{"formula": "CsRbNbI6", "sg": "C2", "xc": "r²SCAN+rVV10", "abs(m_spin) on Nb (SOC) [Bohr magnetons]": 0.80, "total spin moment (SOC included) [μB per formula unit]": 1.00}